DFT results

| Compound | Symmetry | Functional | Result |
|---|---|---|---|
| tetragonal ScGeTe | #129 | DFT-r2SCAN | number of electrons in occupied 3d states per Sc atom 1.9; mean energy of the filled scandium 3d states measured from the Fermi level -1.97 eV; number of electrons in occupied 4s states per Ge atom 1.5; mean energy of the filled germanium 4s states measured from the Fermi level -8.03 eV; number of electrons in occupied 4p states per Ge atom 2.8; number of electrons in occupied 5s states per Te atom 1.8 |
| trigonal CsBaSbF₆ | #143 | DFT-r2SCAN | number of electrons in occupied 5p states per Sb atom 1.1; occupied Sb 5p band center relative to the valence band maximum -4.10 eV; number of electrons in occupied 2p states per F atom 5.7; occupied F 2p band center relative to the valence band maximum -3.01 eV |
| monoclinic BaNiAu₁₁ | #12 | DFT-r2SCAN | number of electrons in occupied 5p states per Ba atom 6.0; mean energy of the filled barium 5p states measured from the Fermi level -13.34 eV; number of electrons in occupied 3d states per Ni atom 8.9; mean energy of the filled nickel 3d states measured from the Fermi level -1.22 eV; number of electrons in occupied 5d states per Au atom 9.8; mean energy of the filled gold 5d states measured from the Fermi level -4.23 eV |
| orthorhombic Zr₃RhPt₂In₂Al | #38 | DFT-r2SCAN | number of electrons in occupied 5s states per In atom 1.1; mean energy of the filled indium 5s states measured from the Fermi level -6.27 eV; number of electrons in occupied 5p states per In atom 2.4; mean energy of the filled indium 5p states measured from the Fermi level -2.86 eV; number of electrons in occupied 3p states per Al atom 2.3; mean energy of the filled aluminum 3p states measured from the Fermi level -3.09 eV |
| monoclinic Sr₂GdTaO₆ | #12 | DFT-r2SCAN | number of electrons in occupied 2p states per O atom 5.0; occupied O 2p band center relative to the valence band maximum -1.82 eV |
| FrLiCu2Cl4 | I222 | r2SCAN+rVV10 | number of electrons in occupied 3d states per Cu atom 9.8; occupied Cu 3d band center relative to the valence band maximum -1.18 eV; number of electrons in occupied 3p states per Cl atom 5.7; occupied Cl 3p band center relative to the valence band maximum -3.68 eV |
| tetragonal MgCrIn₅ | #123 | DFT-r2SCAN | number of electrons in occupied 3d states per Cr atom 5.0; mean energy of the filled chromium 3d states measured from the Fermi level -2.01 eV; number of electrons in occupied 5s states per In atom 1.2; mean energy of the filled indium 5s states measured from the Fermi level -5.34 eV; number of electrons in occupied 5p states per In atom 2.1; mean energy of the filled indium 5p states measured from the Fermi level -3.31 eV |
| C12H8INO2 | Fdd2 | r2SCAN+rVV10 | number of electrons in occupied 2p states per C atom 2.8; occupied C 2p band center relative to the valence band maximum -4.92 eV; number of electrons in occupied 1s states per H atom 0.7; occupied H 1s band center relative to the valence band maximum -6.05 eV; number of electrons in occupied 2p states per O atom 4.4; occupied O 2p band center relative to the valence band maximum -3.93 eV |
| triclinic C₂H₇CmO₈S | #2 | r2SCAN+rVV10 | number of electrons in occupied 6d states per curium atom 1.1; center of gravity of occupied Cm 6d states relative to the valence band edge Ev -4.38 eV; number of electrons in occupied 5f states per curium atom 7.1; center of gravity of occupied Cm 5f states relative to the valence band edge Ev -0.60 eV; number of electrons in occupied 1s states per H atom 0.5; occupied H 1s band center relative to the valence band maximum -5.68 eV |
| La2CuZn | Fm-3m | DFT-r2SCAN | number of electrons in occupied 5d states per La atom 2.5; mean energy of the filled lanthanum 5d states measured from the Fermi level -1.72 eV; number of electrons in occupied 4f states per La atom 0.2; mean energy of the filled lanthanum 4f states measured from the Fermi level -1.15 eV; number of electrons in occupied 3d states per Cu atom 9.7; mean energy of the filled copper 3d states measured from the Fermi level -2.88 eV |
| tetragonal CsCdIn₂Cl₅ | #140 | r2SCAN+rVV10 | number of electrons in occupied 5p states per Cs atom 6.0; occupied Cs 5p band center relative to the valence band maximum -7.42 eV; number of electrons in occupied 4d states per Cd atom 10; occupied Cd 4d band center relative to the valence band maximum -8.47 eV; number of electrons in occupied 5s states per In atom 1.9; occupied In 5s band center relative to the valence band maximum -2.27 eV |
| Ti5CuSn3 | P63/mcm | DFT-r2SCAN | number of electrons in occupied 3d states per Ti atom 3.0; mean energy of the filled titanium 3d states measured from the Fermi level -1.50 eV; number of electrons in occupied 3d states per Cu atom 9.7; mean energy of the filled copper 3d states measured from the Fermi level -3.31 eV; number of electrons in occupied 5s states per Sn atom 1.4; mean energy of the filled tin 5s states measured from the Fermi level -7.98 eV |